Simulation summary

compound & space group & functional & result & lab value \\
\hline
LaYPd$_6$ & Fm$\bar{3}$m & r²SCAN & ρ 10.09 g/cm3; E$_{hull}$ (compound itself excluded from the hull) 0 meV atom⁻¹; E$_{coh}$ 4.93 eV per atom; Fermi-level density of states 0.24 per eV per atom & - \\
La2NiCuZn2 & Pmc21 & GGA-PBE & ρ 7.16 g/cm3; E$_{coh}$ 3.50 eV per atom; Fermi-level density of states 0.59 per eV per atom & - \\
MgTa$_3$H$_4$ & P2/m & r²SCAN & ρ 11.24 g/cm3; E$_{hull}$ (compound itself excluded from the hull) 177 meV atom⁻¹; E$_{coh}$ 4.42 eV per atom; Fermi-level density of states 0.27 per eV per atom & - \\
Fe2O3 & P-1 & r2SCAN+U & ρ 4.83 g/cm3; E$_{hull}$ (compound itself excluded from the hull) 65 meV atom⁻¹ & Fe2O3 (trigonal, R-3c): density 5240 kg/m³, or 5.24 g/cm³ (293 K) \\
TlLaO$_2$ & R3m & r²SCAN & ρ 7.94 g/cm3; E$_{coh}$ 5.36 eV per atom & - \\
CsGdZnO$_3$ & Cmcm & r²SCAN & ρ 6.01 g/cm3; E$_{hull}$ (compound itself excluded from the hull) 22 meV atom⁻¹; E$_{coh}$ 4.85 eV per atom & - \\
LiRh2Ge & Fm-3m & r²SCAN & ρ 9.42 g/cm3; E$_{hull}$ (compound itself excluded from the hull) -209 meV atom⁻¹; E$_{coh}$ 4.76 eV per atom; Fermi-level density of states 0.25 per eV per atom & - \\
Sr$_2$Sb$_2$O$_2$S$_3$ & C2/m & r2SCAN+rVV10 & ρ 4.68 g/cm3; E$_{hull}$ (compound itself excluded from the hull) -5 meV atom⁻¹; E$_{coh}$ 4.46 eV per atom & - \\